First-principles data

r2SCAN+rVV10 predicts that Cd2PdCl8 (C2/m) has an E_hull of 93 meV atom⁻¹, an E_coh of 2.57 eV/atom and a mass density of 3.67 g/cc.
r2SCAN+rVV10 gives C15H17ClO (P2_1) an E_hull of 156 meV atom⁻¹, an E_coh of 4.81 eV/atom and a mass density of 1.34 g/cc.
r2SCAN+rVV10 gives C10H10N2 (Fdd2) an E_hull of 147 meV atom⁻¹, an E_coh of 5.05 eV/atom and a mass density of 1.35 g/cc.
r2SCAN+rVV10 gives Bi2MgTe4 (R-3m) an E_hull of 9 meV atom⁻¹, an E_coh of 2.89 eV/atom, a mass density of 6.94 g/cc and a formation energy with SOC of -0.417 eV/atom.
r2SCAN+rVV10 predicts that C6H6O5S (P2_1/c) has an E_hull of 269 meV atom⁻¹, an E_coh of 4.81 eV/atom and a mass density of 1.70 g/cc.
r2SCAN+rVV10 gives VCl5 (vanadium pentachloride) (P-1) an E_hull of 0.0 meV atom⁻¹, an E_coh of 3.19 eV/atom and a mass density of 2.69 g/cc.
r2SCAN+rVV10 gives C13H6F5N (P-1) an E_hull of 375 meV atom⁻¹, an E_coh of 5.29 eV/atom and a mass density of 1.79 g/cc.
DFT-r2SCAN gives Ba2AlAmO5 (P2_1) an E_hull of 3 meV atom⁻¹, an E_coh of 5.82 eV/atom, a mass density of 6.97 g/cc and a formation energy with SOC of -3.149 eV/atom.
r2SCAN+U predicts that Cr2(SO4)3 (chromium(III) sulphate) (P2_1/c) has an E_hull of 0.0 meV atom⁻¹ and a mass density of 3.25 g/cc. When Cr2(SO4)3 (R-3) is measured, the density is 3 g/cm³.
DFT-r2SCAN gives NaTlZnF6 (P-31c) an E_hull of 34 meV atom⁻¹, an E_coh of 3.51 eV/atom, a mass density of 5.39 g/cc and a formation energy with SOC of -2.399 eV/atom.
DFT-r2SCAN predicts that SrMg(CO3)2 (R-3) has an E_hull of 10 meV atom⁻¹, an E_coh of 5.91 eV/atom and a mass density of 3.36 g/cc.
DFT-r2SCAN gives Li2ZrGeS4 (P2/m) an E_hull of 60 meV atom⁻¹, an E_coh of 4.38 eV/atom and a mass density of 3.43 g/cc.
r2SCAN+rVV10 gives FeC6N2H4Br2 (Pmc2_1) an E_hull of 243 meV atom⁻¹, an E_coh of 4.95 eV/atom and a mass density of 2.48 g/cc.
DFT-r2SCAN predicts that Tb2GeB2O8 (Pbcn) (remark: 4f levels left out) has an E_hull of 0.0 meV atom⁻¹ and a mass density of 6.59 g/cc.
r2SCAN+rVV10 predicts that C17H11NO (Pc) has an E_hull of 239 meV atom⁻¹, an E_coh of 5.46 eV/atom and a mass density of 1.43 g/cc.
DFT-r2SCAN gives BaAg2SiSeS3 (Cm) an E_hull of 7 meV atom⁻¹, an E_coh of 4.01 eV/atom and a mass density of 4.84 g/cc.
r2SCAN+U gives V2O3 (vanadium trioxide) (P1) an E_hull of 65 meV atom⁻¹ and a mass density of 5.15 g/cc. When V2O3 (corundum, R-3c) is measured, the density is 4.87 g/cm³ (given as specific gravity).
r2SCAN+rVV10 gives Rb2ZnSe2 (Ibam) an E_hull of 0.0 meV atom⁻¹, an E_coh of 2.97 eV/atom and a mass density of 4.16 g/cc.
r2SCAN+rVV10 gives Al2SiTe (I-42d) an E_hull of 42 meV atom⁻¹, an E_coh of 3.88 eV/atom, a mass density of 3.32 g/cc and a formation energy with SOC of -0.174 eV/atom.
r2SCAN+U gives MgMnF4 (Cm) an E_hull of 58 meV atom⁻¹ and a mass density of 3.77 g/cc.
DFT-r2SCAN predicts that Sr4Mg3F14 (P-62m) has an E_hull of 25 meV atom⁻¹, an E_coh of 5.21 eV/atom and a mass density of 4.14 g/cc.
DFT-r2SCAN predicts that InAlP2 (I-42d) has an E_hull of 0.0 meV atom⁻¹, an E_coh of 3.75 eV/atom and a mass density of 3.69 g/cc.
r2SCAN+rVV10 predicts that LiTl3Th2Te6 (C2/m) has an E_hull of 11 meV atom⁻¹, an E_coh of 4.04 eV/atom, a mass density of 7.26 g/cc and a formation energy with SOC of -0.974 eV/atom.
r2SCAN+U predicts that K2Cu2OsO6 (R-3m) has an E_hull of 93 meV atom⁻¹, a mass density of 5.31 g/cc and a formation energy with SOC of -1.257 eV/atom.